niobium oxide dibromide (NbOBr2) (#2) was studied in an independent-particle absorption spectrum (r2SCAN, shifted to HSE06's gap), where its ion-clamped dielectric constant within the independent-particle approximation (IPA) equals 5.73, its Δn(ω→0) in the IPA equals 0.414, its long-wavelength refractive index (IPA) equals 2.39 and its computed absorption onset relative to the band gap equals 0.32 eV.
MgAl2Se4 (R-3m) was studied in r2SCAN+rVV10 with independent particles and HSE06's gap, where its ion-clamped dielectric constant within the independent-particle approximation (IPA) equals 5.51, its polarization anisotropy of the absorption onset equals 0.42 eV, its maximum theoretical power conversion efficiency (PCE) of a solar absorber layer 500 nm thick equals 8.0 % and its absorption coefficient at 589 nm equals 0.13 per μm.
Within r2SCAN with independent particles and HSE06's gap, T2-Al2MgC2 (gap: HSE06, wavelength: 589, thickness: 500) is found to have an ion-clamped dielectric constant within the independent-particle approximation (IPA) of 6.91.
SnNaN (#186) was studied in r2SCAN with independent particles and rev-vdW-DF2's gap, where its ion-clamped dielectric constant within the independent-particle approximation (IPA) equals 8.44 and its polarization anisotropy of the absorption onset equals 0.55 eV.
NbBr2F2 (#71) was studied in r2SCAN+rVV10 with independent particles and HSE06's gap, where its ion-clamped dielectric constant within the independent-particle approximation (IPA) equals 4.45 and its maximum theoretical power conversion efficiency (PCE) of a solar absorber layer 500 nm thick equals 2.0 %.
Within r2SCAN+rVV10 with independent particles and HSE06's gap, PdRb3C2F (#123) is found to have an ion-clamped dielectric constant within the independent-particle approximation (IPA) of 4.48, a polarization anisotropy of the absorption onset of 0.82 eV and a maximum theoretical power conversion efficiency (PCE) of a solar absorber layer 500 nm thick of 17.1 %.
carbon nitride (C3N4) (#187) was studied in r2SCAN+rVV10 with independent particles and HSE06's gap, where its ion-clamped dielectric constant within the independent-particle approximation (IPA) equals 4.49, its Abbe's number equals 20.2, its maximum theoretical power conversion efficiency (PCE) of a solar absorber layer 500 nm thick equals 3.3 % and its absorption coefficient at 589 nm equals 0.00 per μm.
Within r2SCAN with independent particles and HSE06's gap, TcMg2LiN4 (#7) is found to have an ion-clamped dielectric constant within the independent-particle approximation (IPA) of 5.85, an Abbe's number of 10.1, a polarization anisotropy of the absorption onset of 0.08 eV, a maximum theoretical power conversion efficiency (PCE) of a solar absorber layer 500 nm thick of 2.4 % and an absorption coefficient at 589 nm of 0.00 per μm.
Within an independent-particle absorption spectrum (r2SCAN, shifted to HSE06's gap), NbSe2Br2 (#12) is found to have an ion-clamped dielectric constant within the independent-particle approximation (IPA) of 7.16, a Δn(ω→0) in the IPA of 0.302, a long-wavelength refractive index (IPA) of 2.68 and a computed absorption onset relative to the band gap of 0.11 eV.
Within r2SCAN+rVV10 with independent particles and HSE06's gap, Cd2GeSiAs4 (#82) (gap: HSE06, wavelength: 827, thickness: 500) is found to have an ion-clamped dielectric constant within the independent-particle approximation (IPA) of 11.72.
Nb2TeSI2 (Imm2) (gap: G0W0, wavelength: 1064, thickness: 500) was studied in r2SCAN+rVV10 with independent particles and G0W0's gap, where its ion-clamped dielectric constant within the independent-particle approximation (IPA) equals 11.68.
Within r2SCAN+rVV10 with independent particles and HSE06's gap, ZnRbSb (#194) is found to have an ion-clamped dielectric constant within the independent-particle approximation (IPA) of 8.74, a polarization anisotropy of the absorption onset of 1.20 eV, a maximum theoretical power conversion efficiency (PCE) of a solar absorber layer 500 nm thick of 32.1 % and an absorption coefficient at 589 nm of 9.93 per μm.
As measured, GaSe (phase not stated) has an electronic permittivity of 7.443 (high frequency). Within r2SCAN+rVV10 with independent particles and r2SCAN+rVV10's gap, 3R-gallium(II) selenide is found to have an ion-clamped dielectric constant within the independent-particle approximation (IPA) of 7.66 and a polarization anisotropy of the absorption onset of 1.26 eV.
Within r2SCAN with independent particles and HSE06's gap, MgV4O5 (I4/mmm) (gap: HSE06, wavelength: 589, thickness: 500) is found to have an ion-clamped dielectric constant within the independent-particle approximation (IPA) of 5.05.
beta-cadmium oxalate (gap: HSE06, wavelength: 589, thickness: 500) was studied in r2SCAN with independent particles and HSE06's gap, where its ion-clamped dielectric constant within the independent-particle approximation (IPA) equals 2.95.
monoclinic germanium phosphide (#12) was studied in r2SCAN+rVV10 with independent particles and G0W0's gap, where its ion-clamped dielectric constant within the independent-particle approximation (IPA) equals 11.22, its polarization anisotropy of the absorption onset equals 0.26 eV, its maximum theoretical power conversion efficiency (PCE) of a solar absorber layer 500 nm thick equals 20.6 % and its absorption coefficient at 1064 nm equals 0.00 per μm.
rhombohedral caesium germanium iodide was studied in r2SCAN+rVV10 with independent particles and r2SCAN+rVV10's gap, where its ion-clamped dielectric constant within the independent-particle approximation (IPA) equals 7.30 and its polarization anisotropy of the absorption onset equals 0.27 eV.
Cs3Ge2Br9 (#156) was studied in r2SCAN+rVV10 with independent particles and HSE06's gap, where its ion-clamped dielectric constant within the independent-particle approximation (IPA) equals 5.01, its polarization anisotropy of the absorption onset equals 0.00 eV, its maximum theoretical power conversion efficiency (PCE) of a solar absorber layer 50 nm thick equals 14.0 % and its absorption coefficient at 589 nm equals 5.86 per μm.
Cd2ZnO3 (Cmc21) was studied in r2SCAN with independent particles and r2SCAN's gap, where its ion-clamped dielectric constant within the independent-particle approximation (IPA) equals 6.46 and its polarization anisotropy of the absorption onset equals 0.15 eV.
Ni3Nb2S8 (#55) was studied in an independent-particle absorption spectrum (r2SCAN, shifted to HSE06's gap), where its ion-clamped dielectric constant within the independent-particle approximation (IPA) equals 13.66, its Δn(ω→0) in the IPA equals 0.221, its long-wavelength refractive index (IPA) equals 3.70, its polarization anisotropy of the absorption onset equals 0.14 eV and its computed absorption onset relative to the band gap equals 0.24 eV.
Within r2SCAN+rVV10 with independent particles and HSE06's gap, lead bismuth oxybromide (PbBiO2Br) (#123) (gap: HSE06, wavelength: 589, thickness: 500) is found to have an ion-clamped dielectric constant within the independent-particle approximation (IPA) of 5.71.
NaBr2ClO2 (#5) (gap: HSE06, wavelength: 589, thickness: 500) was studied in r2SCAN with independent particles and HSE06's gap, where its ion-clamped dielectric constant within the independent-particle approximation (IPA) equals 3.43.
Within r2SCAN+rVV10 with independent particles and HSE06's gap, LiCuCO3 (Cmcm) is found to have an ion-clamped dielectric constant within the independent-particle approximation (IPA) of 3.49, a polarization anisotropy of the absorption onset of 0.88 eV, a maximum theoretical power conversion efficiency (PCE) of a solar absorber layer 500 nm thick of 0.4 % and an absorption coefficient at 589 nm of 0.00 per μm.
In the lab, SnSe2 (P-3m1) shows an electronic permittivity of 10.7 (in the basal plane, infrared reflectivity). tin(IV) selenide (SnSe2) (#137) was studied in r2SCAN+rVV10 with independent particles and r2SCAN+rVV10's gap, where its ion-clamped dielectric constant within the independent-particle approximation (IPA) equals 8.50 and its polarization anisotropy of the absorption onset equals 0.58 eV.
Within r2SCAN with independent particles and rev-vdW-DF2's gap, Cd3MgSe4 (#121) is found to have an ion-clamped dielectric constant within the independent-particle approximation (IPA) of 6.73 and a polarization anisotropy of the absorption onset of 0.01 eV.
When TeI (α, P-1) is measured, the electronic permittivity is 12. Within r2SCAN+rVV10 with independent particles and HSE06's gap, tellurium monoiodide (TeI) (#12) is found to have an ion-clamped dielectric constant within the independent-particle approximation (IPA) of 12.13, a polarization anisotropy of the absorption onset of 0.54 eV, a maximum theoretical power conversion efficiency (PCE) of a solar absorber layer 500 nm thick of 22.0 % and an absorption coefficient at 589 nm of 33.15 per μm.
Within r2SCAN with independent particles and HSE06's gap, potassium tritelluride (K2Te3) (#71) (gap: HSE06, wavelength: 589, thickness: 500) is found to have an ion-clamped dielectric constant within the independent-particle approximation (IPA) of 10.30.
Within r2SCAN with independent particles and r2SCAN's gap, LiAgSr2O4 (P4/mmm) is found to have an ion-clamped dielectric constant within the independent-particle approximation (IPA) of 5.30 and a polarization anisotropy of the absorption onset of 2.16 eV.
Mg2FeH6 (Fm-3m) was studied in r2SCAN with independent particles and r2SCAN's gap, where its ion-clamped dielectric constant within the independent-particle approximation (IPA) equals 5.05 and its polarization anisotropy of the absorption onset equals 0.00 eV.
Within r2SCAN+rVV10 with independent particles and HSE06's gap, potassium disulfide (K2S2) (#189) is found to have an ion-clamped dielectric constant within the independent-particle approximation (IPA) of 3.21, an Abbe's number of 22.7, a polarization anisotropy of the absorption onset of 0.06 eV, a maximum theoretical power conversion efficiency (PCE) of a solar absorber layer 500 nm thick of 1.7 % and an absorption coefficient at 589 nm of 0.00 per μm.
SnBrF (#129) was studied in r2SCAN with independent particles and HSE06's gap, where its ion-clamped dielectric constant within the independent-particle approximation (IPA) equals 5.26, its Abbe's number equals 14.2, its polarization anisotropy of the absorption onset equals 0.19 eV, its maximum theoretical power conversion efficiency (PCE) of a solar absorber layer 500 nm thick equals 0.4 % and its absorption coefficient at 589 nm equals 0.00 per μm.
Ca2LiNTe (#123) was studied in an independent-particle absorption spectrum (r2SCAN, shifted to HSE06's gap), where its ion-clamped dielectric constant within the independent-particle approximation (IPA) equals 6.08, its polarization anisotropy of the absorption onset equals 1.28 eV and its computed absorption onset relative to the band gap equals 0.32 eV.